Task: estimate the r2SCAN result for CaScCF (space group P2/m).
Answer: volume of the unit cell (80 atoms) 1418 Å³